{"formula": "As4IrPd3Sr2", "sg": "P-4m2", "xc": "DFT (r2SCAN)", "total spin magnetic moment with spin-orbit coupling [μB per formula unit]": 0.00}
{"formula": "Cs4NaO12U3", "sg": "Im-3m", "xc": "DFT (r2SCAN)", "total spin magnetic moment with spin-orbit coupling [μB per formula unit]": 0.00}
{"formula": "K2Pu3O6", "sg": "C2/m", "xc": "DFT (r2SCAN)", "total spin magnetic moment with spin-orbit coupling [μB per formula unit]": 13.55}
{"formula": "Rb4KU3O12", "sg": "Im-3m", "xc": "DFT (r2SCAN)", "total spin magnetic moment with spin-orbit coupling [μB per formula unit]": 0.00}